First-principles data

formula  symmetry  method  result
Nb2CrMn  P4/mmm  r²SCAN  E_above_hull 103 meV/atom; E_coh 4.81 eV/atom; electronic density of states at the Fermi level N(EF) 0.49 per eV per atom; bare linear specific-heat coefficient γb 4.60 mJ/(mol K²); ρ 8.37 g/cm^3
AmCm4O10  R-3m  r²SCAN  E_above_hull 3 meV/atom; E_coh 6.11 eV/atom; electronic density of states at the Fermi level N(EF) 0.54 per eV per atom; bare linear specific-heat coefficient γb 1.53 ×10⁻⁴ k_B/K per atom; ρ 11.64 g/cm^3; net magnetisation 29 μB per formula unit
scandium titanium indium carbide (Sc2Ti4In3C3)  C2/c  r²SCAN  E_above_hull 56 meV/atom; E_coh 5.48 eV/atom; electronic density of states at the Fermi level N(EF) 0.44 per eV per atom; bare linear specific-heat coefficient γb 12.6 mJ/(mol K²); ρ 5.72 g/cm^3
ScZr2Co  Pnma  r²SCAN  E_above_hull 64 meV/atom; E_coh 5.15 eV/atom; electronic density of states at the Fermi level N(EF) 0.88 per eV per atom; bare linear specific-heat coefficient γb 8.32 mJ/(mol K²); ρ 5.88 g/cm^3
La4SiSbS2  P2/m  r2SCAN+rVV10  E_above_hull 59 meV/atom; E_coh 5.61 eV/atom; electronic density of states at the Fermi level N(EF) 0.30 per eV per atom; bare linear specific-heat coefficient γb 5.60 mJ/(mol K²); ρ 5.50 g/cm^3; formation energy per atom including spin-orbit coupling -1.782 eV/atom
nickel beryllium silicide (Ni2BeSi2)  P-3m1  r²SCAN  E_above_hull 0.0 meV/atom; E_coh 4.96 eV/atom; electronic density of states at the Fermi level N(EF) 0.21 per eV per atom; bare linear specific-heat coefficient γb 2.50 mJ/(mol K²); ρ 5.41 g/cm^3
niobium nickel telluride (NbNiTe2)  Pmna  r2SCAN+rVV10  E_above_hull 0.0 meV/atom; E_coh 4.67 eV/atom; electronic density of states at the Fermi level N(EF) 0.49 per eV per atom; bare linear specific-heat coefficient γb 4.60 mJ/(mol K²); ρ 7.42 g/cm^3; formation energy per atom including spin-orbit coupling -0.487 eV/atom
CaCu2Ge  P63/mmc  r²SCAN  E_above_hull 82 meV/atom; E_coh 3.74 eV/atom; electronic density of states at the Fermi level N(EF) 0.31 per eV per atom; bare linear specific-heat coefficient γb 2.88 mJ/(mol K²); ρ 5.41 g/cm^3
Sc8CuGa2 intermetallic  C2/m  r²SCAN  E_above_hull 68 meV/atom; E_coh 4.08 eV/atom; electronic density of states at the Fermi level N(EF) 0.65 per eV per atom; bare linear specific-heat coefficient γb 16.9 mJ/(mol K²); ρ 3.99 g/cm^3
As1 Ge1 Rh2  Pmc2_1  r²SCAN  E_above_hull 0.0 meV/atom; E_coh 5.01 eV/atom; electronic density of states at the Fermi level N(EF) 0.16 per eV per atom; bare linear specific-heat coefficient γb 1.56 mJ/(mol K²); ρ 9.57 g/cm^3
calcium iron gold nitride (Ca2FeAuN)  P4/mmm  r²SCAN  E_above_hull 52 meV/atom; E_coh 4.15 eV/atom; electronic density of states at the Fermi level N(EF) 0.78 per eV per atom; bare linear specific-heat coefficient γb 9.20 mJ/(mol K²); ρ 6.25 g/cm^3; formation energy per atom including spin-orbit coupling -0.741 eV/atom
lanthanum nickel platinum arsenide (La2NiPt4As3)  P-4m2  r²SCAN  E_above_hull 105 meV/atom; E_coh 5.31 eV/atom; electronic density of states at the Fermi level N(EF) 0.63 per eV per atom; bare linear specific-heat coefficient γb 14.9 mJ/(mol K²); ρ 11.64 g/cm^3; formation energy per atom including spin-orbit coupling -0.910 eV/atom
cobalt tin boride (Co6Sn5B2)  P-62m  r²SCAN  E_above_hull 89 meV/atom; E_coh 4.39 eV/atom; electronic density of states at the Fermi level N(EF) 0.31 per eV per atom; bare linear specific-heat coefficient γb 9.4 mJ/(mol K²); ρ 8.92 g/cm^3; formation energy per atom including spin-orbit coupling 0.002 eV/atom
silver zinc manganese selenide (AgZn2MnSe4)  I-42m  r²SCAN  E_above_hull 58 meV/atom; E_coh 3.03 eV/atom; electronic density of states at the Fermi level N(EF) 0.32 per eV per atom; bare linear specific-heat coefficient γb 6.08 mJ/(mol K²); ρ 5.30 g/cm^3
BaInAl  C2/m  r²SCAN  E_above_hull 10 meV/atom; E_coh 3.14 eV/atom; electronic density of states at the Fermi level N(EF) 0.13 per eV per atom; bare linear specific-heat coefficient γb 0.96 mJ/(mol K²); ρ 5.16 g/cm^3
ordered Zr0.5Ti1.5Fe  P4/mmm  r²SCAN  E_above_hull 58 meV/atom; E_coh 4.94 eV/atom; electronic density of states at the Fermi level N(EF) 0.91 per eV per atom; bare linear specific-heat coefficient γb 6.45 mJ/(mol K²); ρ 6.17 g/cm^3
K4AtO6  R-3c  r²SCAN  E_above_hull 85 meV/atom; electronic density of states at the Fermi level N(EF) 0.55 per eV per atom; bare linear specific-heat coefficient γb 14.3 mJ/(mol K²); ρ 3.76 g/cm^3; formation energy per atom including spin-orbit coupling -1.019 eV/atom
Sr2Ni3Zn2 intermetallic  C2/m  r²SCAN  E_above_hull 55 meV/atom; E_coh 3.05 eV/atom; electronic density of states at the Fermi level N(EF) 0.55 per eV per atom; bare linear specific-heat coefficient γb 9.10 mJ/(mol K²); ρ 5.51 g/cm^3
Y4Al intermetallic  I4/m  r²SCAN  E_above_hull 36 meV/atom; E_coh 4.18 eV/atom; electronic density of states at the Fermi level N(EF) 0.76 per eV per atom; bare linear specific-heat coefficient γb 8.90 mJ/(mol K²); ρ 4.25 g/cm^3
Pd4GaSn intermetallic  Pnma  r²SCAN  E_above_hull 20 meV/atom; E_coh 4.32 eV/atom; electronic density of states at the Fermi level N(EF) 0.33 per eV per atom; bare linear specific-heat coefficient γb 4.62 mJ/(mol K²); ρ 10.6 g/cm^3; formation energy per atom including spin-orbit coupling -0.561 eV/atom
Rh5Pt7 intermetallic  C2/m  r²SCAN  E_above_hull 3 meV/atom; E_coh 5.61 eV/atom; electronic density of states at the Fermi level N(EF) 1.54 per eV per atom; bare linear specific-heat coefficient γb 43.4 mJ/(mol K²); ρ 17.67 g/cm^3; formation energy per atom including spin-orbit coupling -0.030 eV/atom
NaCuMnSe3  P21/m  r²SCAN  E_above_hull 18 meV/atom; E_coh 3.36 eV/atom; electronic density of states at the Fermi level N(EF) 0.32 per eV per atom; bare linear specific-heat coefficient γb 4.56 mJ/(mol K²); ρ 5.03 g/cm^3
Zr5Ru4Ga intermetallic  P4/mmm  r²SCAN  E_above_hull 65 meV/atom; E_coh 6.30 eV/atom; electronic density of states at the Fermi level N(EF) 0.47 per eV per atom; bare linear specific-heat coefficient γb 11.1 mJ/(mol K²); ρ 8.77 g/cm^3
SrCaAgZn intermetallic  Amm2  r²SCAN  E_above_hull 24 meV/atom; E_coh 2.30 eV/atom; electronic density of states at the Fermi level N(EF) 0.62 per eV per atom; bare linear specific-heat coefficient γb 5.88 mJ/(mol K²); ρ 4.29 g/cm^3
ScIr2Ga4 intermetallic  R-3m  r²SCAN  E_above_hull 5 meV/atom; E_coh 4.91 eV/atom; electronic density of states at the Fermi level N(EF) 0.42 per eV per atom; bare linear specific-heat coefficient γb 7.00 mJ/(mol K²); ρ 10.49 g/cm^3; formation energy per atom including spin-orbit coupling -0.674 eV/atom
vanadium chromium carbide (VCrC)  P3m1  r²SCAN  E_above_hull 155 meV/atom; E_coh 5.51 eV/atom; electronic density of states at the Fermi level N(EF) 0.54 per eV per atom; bare linear specific-heat coefficient γb 3.84 mJ/(mol K²); ρ 6.20 g/cm^3
calcium rhodium platinum silicide (Ca2Rh3PtSi4)  P-4m2  r²SCAN  E_above_hull 89 meV/atom; E_coh 5.44 eV/atom; electronic density of states at the Fermi level N(EF) 0.56 per eV per atom; bare linear specific-heat coefficient γb 13.2 mJ/(mol K²); ρ 6.91 g/cm^3; formation energy per atom including spin-orbit coupling -0.948 eV/atom
Sc2PtSe  Cmcm  r²SCAN  E_above_hull 16 meV/atom; E_coh 5.63 eV/atom; electronic density of states at the Fermi level N(EF) 0.70 per eV per atom; bare linear specific-heat coefficient γb 6.60 mJ/(mol K²); ρ 7.65 g/cm^3; formation energy per atom including spin-orbit coupling -1.559 eV/atom
Zr10Sn3Bi3 intermetallic  P-62m  r²SCAN  E_above_hull 8 meV/atom; E_coh 5.12 eV/atom; electronic density of states at the Fermi level N(EF) 0.60 per eV per atom; bare linear specific-heat coefficient γb 22.7 mJ/(mol K²); ρ 8.45 g/cm^3; formation energy per atom including spin-orbit coupling -0.510 eV/atom
Y2ZnGa3 intermetallic  Pmm2  r²SCAN  E_above_hull 32 meV/atom; E_coh 3.73 eV/atom; electronic density of states at the Fermi level N(EF) 0.49 per eV per atom; bare linear specific-heat coefficient γb 6.96 mJ/(mol K²); ρ 6.18 g/cm^3
LaCoNi2Ga4 intermetallic  R-3m  r²SCAN  E_above_hull 66 meV/atom; E_coh 4.12 eV/atom; electronic density of states at the Fermi level N(EF) 0.48 per eV per atom; bare linear specific-heat coefficient γb 8.96 mJ/(mol K²); ρ 7.69 g/cm^3
Y3CrPt12 intermetallic  P4/mmm  r²SCAN  E_above_hull 22 meV/atom; E_coh 6.11 eV/atom; electronic density of states at the Fermi level N(EF) 0.84 per eV per atom; bare linear specific-heat coefficient γb 31.7 mJ/(mol K²); ρ 16.6 g/cm^3; formation energy per atom including spin-orbit coupling -0.817 eV/atom